monoclinic AsBa₄BiCl₂ (P2/m) by r2SCAN+rVV10 shifted to the HSE06 gap -> refractive index at 589 nm (along b) 2.66, refractive index at 589 nm (at 9° from c) 2.90, refractive index at 589 nm (nearly perpendicular to the bc plane) 2.97